GeSbTe [C2/m]; rev-vdW-DF2; monolayer ionization potential: 4.45 eV; vacuum-level shift from one side of a freestanding layer to the other: 0.00 eV; calculated bulk-to-monolayer band-gap widening: 0.00 eV; 2D magnetization M$_{2D}$ of a freestanding layer: 0 μB per nm²; exfoliation energy: 27.4 meV/Å^2
1T-HfTe2 [P-3m1]; r2SCAN+D4; monolayer ionization potential: 4.81 eV; vacuum-level shift from one side of a freestanding layer to the other: 0.00 eV; calculated bulk-to-monolayer band-gap widening: 0.00 eV; 2D magnetization M$_{2D}$ of a freestanding layer: 0 μB per nm²; exfoliation energy: 15.0 meV/Å^2